formula  symmetry  case  method  remark  result
carlfriesite (CaTe3O8)  -  missing O atom, site 8f at 0.1 0.24 0.12  r²SCAN with HSE06 band edges  further charges may be stable; From another starting structure this defect rearranged the whole cell, so a lower form exists, its energies are upper limits, and its levels may be wrong  spectral width of the emission at T = 300 K (e⁻ capture, initial q = +2) 0.70 eV
rhombohedral MoMnInScO6  R3, No. 146  -  DFT (LDA)  -  calculated energy band gap 0.00 eV
tetragonal BaO10  P4/mmm, No. 123  -  r²SCAN+rVV10  -  net magnetization 0.00 μB/atom
C7H7MgNO6  C2/c  -  r²SCAN+rVV10  -  nitrogen electric field gradient (V_zz) -8.25 ×10²¹ V/m²; EFG asymmetry (N) 0.24; absolute value of the nuclear quadrupole coupling constant of nitrogen 4.08 MHz; highest-frequency N NQR line 3.30 MHz; magnesium electric field gradient (V_zz) -1.97 ×10²¹ V/m²; EFG asymmetry (Mg) 0.79